Compound & Symmetry & Method & Result \\
\hline
FeHf$_{2}$N$_{4}$ & Cmcm & r2SCAN meta-GGA & unit cell volume (Z = 8) 634.5 Å³; volume per atom 11.33 Å³ \\
Na$_{2}$Sc$_{2}$As$_{2}$O & I4/mmm & GGA-PBEsol & unit cell volume 274.9 Å³; number of atoms in the cell 14 \\
Ga$_{3}$AlO$_{6}$ & Cm & r2SCAN meta-GGA & unit cell volume (20 atoms) 203.4 Å³ \\
SnPb3S8 & R-3 & HSE06 hybrid DFT & unit cell volume (hexagonal axes, 36 atoms) 987.8 Å³; volume per atom 27.44 Å³ \\
Sc2CoGaC & P4/mmm & r2SCAN meta-GGA & unit cell volume 76.00 Å³; number of formula units Z 1 \\
Mg$_{3}$ZnS$_{4}$ & P3m1 & r2SCAN meta-GGA & unit cell volume 174.5 Å³; number of formula units Z 1; volume per atom 21.82 Å³ \\
HgPbSTe & R3m & PET-OMat-S (machine-learned potential) & unit cell volume (hexagonal axes, Z = 3) 430.0 Å³ \\
RbHI$_{2}$ & I4/mcm & DFT-LDA & unit cell volume 536.2 Å³; number of atoms in the cell 16 \\
NaCr(SeO4)2 & C2/m & r2SCAN meta-GGA & unit cell volume (24 atoms) 313.0 Å³; volume per atom 13.04 Å³ \\
Cs$_{2}$Pb$_{2}$Cl$_{3}$I$_{3}$ & P$\bar{4}$m2 & PET-MAD-S 1.6 (machine-learned potential) & unit cell volume 441.1 Å³; number of formula units Z 1; volume per atom 44.11 Å³ \\
Y$_{2}$NiRh & Amm2 & r2SCAN meta-GGA & unit cell volume (Z = 2) 165.2 Å³ \\
Ni4Mg2In5Sn & P-42m & HISS & unit cell volume 229.0 Å³; number of formula units Z 1 \\